Simulation summary

## rubidium thallium plutonium iodide (RbTl$_2$PuI$_6$) (space group R3)
r2SCAN+U results
sizes of spin moments (with spin-orbit coupling, Pu): 4.76 μB
net spin moment (with spin-orbit coupling): 4.86 μB per formula unit

## Hg3UF6 (space group P-31m)
r2SCAN+rVV10 results
sizes of spin moments (with spin-orbit coupling, U): 0.81 μB
net spin moment (with spin-orbit coupling): 1.04 μB per formula unit

## hafnium iron selenide (Hf$_6$FeSe$_2$) (space group P$\bar{6}$2m)
DFT (r2SCAN) results
sizes of spin moments (with spin-orbit coupling, Fe): 0.86 μB

## strontium copper hafnium oxide (SrCu$_3$Hf$_4$O$_{12}$) (space group Im$\bar{3}$)
r2SCAN+U results
sizes of spin moments (with spin-orbit coupling, Cu): 0.70 μB

## rubidium protactinium uranium selenide (Rb$_2$PaUSe$_4$) (space group P2/m)
r2SCAN+rVV10 results
sizes of spin moments (with spin-orbit coupling, Pa): 1.20 μB
sizes of spin moments (with spin-orbit coupling, U): 2.52 μB

## manganese indium hafnium sulfide (MnInHfS$_3$) (space group Cmcm)
DFT (r2SCAN) results
sizes of spin moments (with spin-orbit coupling, Mn): 3.77 μB
sizes of spin moments (with spin-orbit coupling, Hf): 0.15 μB

## YNi6Pt6 (space group Immm)
DFT (r2SCAN) results
sizes of spin moments (with spin-orbit coupling, Pt): 0.22 μB
net spin moment (with spin-orbit coupling): 6.11 μB per formula unit

## GeVI$_4$ (space group C2/m)
r2SCAN+U+rVV10 results
sizes of spin moments (with spin-orbit coupling, V): 2.70 μB
net spin moment (with spin-orbit coupling): 3.00 μB per formula unit

## CeHTe (space group P-6m2)
DFT (r2SCAN) results
sizes of spin moments (with spin-orbit coupling, Ce): 0.93 μB

## Cs2UCl5F (space group Cm)
r2SCAN+U results
sizes of spin moments (with spin-orbit coupling, U): 1.49 μB
net spin moment (with spin-orbit coupling): 1.88 μB per formula unit

## NaPu2F6 (space group I4/mmm)
r2SCAN+U results
sizes of spin moments (with spin-orbit coupling, Pu): 4.65 μB

## barium scandium neptunium sulfide (Ba$_2$ScNpS$_6$) (space group P2$_1$/c)
r2SCAN+rVV10 results
sizes of spin moments (with spin-orbit coupling, Np): 2.10 μB

## cesium actinium neptunium selenide (Cs$_2$Ac$_2$NpSe$_6$) (space group C2/m)
r2SCAN+rVV10 results
sizes of spin moments (with spin-orbit coupling, Np): 2.90 μB

## intermetallic FeNi$_2$Pt (space group I4/mmm)
DFT (r2SCAN) results
sizes of spin moments (with spin-orbit coupling, Fe): 3.26 μB
sizes of spin moments (with spin-orbit coupling, Ni): 0.83 μB
sizes of spin moments (with spin-orbit coupling, Pt): 0.37 μB
net spin moment (with spin-orbit coupling): 5.03 μB per formula unit

## Rb2La2PaS6 (space group C2/m)
r2SCAN+rVV10 results
sizes of spin moments (with spin-orbit coupling, Pa): 0.81 μB
net spin moment (with spin-orbit coupling): 0.93 μB per formula unit

## Cu3OsCl8 (space group C222)
DFT (r2SCAN) results
sizes of spin moments (with spin-orbit coupling, Cu): 0.36 μB
sizes of spin moments (with spin-orbit coupling, Os): 0.78 μB
net spin moment (with spin-orbit coupling): 2.87 μB per formula unit

## Y$_2$WMnSi$_2$C (space group Cm)
DFT (r2SCAN) results
sizes of spin moments (with spin-orbit coupling, Mn): 2.15 μB

## lanthanum iridium platinum arsenide (La$_2$IrPt$_3$As$_4$) (space group P$\bar{4}$m2)
DFT (r2SCAN) results
sizes of spin moments (with spin-orbit coupling, Ir): 0.23 μB
net spin moment (with spin-orbit coupling): 0.38 μB per formula unit

## cerium platinum germanide (CePt$_4$Ge$_{12}$) (space group Im$\bar{3}$)
DFT (r2SCAN) results
sizes of spin moments (with spin-orbit coupling, Ce): 1.00 μB

## BaAgCmTe$_3$ (space group Cmcm)
r2SCAN+rVV10 results
sizes of spin moments (with spin-orbit coupling, Cm): 6.67 μB

## sodium chromium tin fluoride (NaCrSnF$_6$) (space group P$\bar{3}$1c)
r2SCAN+U results
sizes of spin moments (with spin-orbit coupling, Cr): 2.42 μB
net spin moment (with spin-orbit coupling): 3.00 μB per formula unit

## ScCo4Sn6 (space group I-42m)
DFT (r2SCAN) results
sizes of spin moments (with spin-orbit coupling, Co): 0.39 μB
net spin moment (with spin-orbit coupling): 1.47 μB per formula unit

## gadolinium yttrium telluride (Gd$_2$YTe$_4$) (space group P2/m)
r2SCAN+rVV10 results
sizes of spin moments (with spin-orbit coupling, Gd): 7.06 μB

## intermetallic Ni$_4$Pt$_5$ (space group C2/m)
DFT (r2SCAN) results
sizes of spin moments (with spin-orbit coupling, Ni): 0.94 μB
sizes of spin moments (with spin-orbit coupling, Pt): 0.39 μB
net spin moment (with spin-orbit coupling): 5.38 μB per formula unit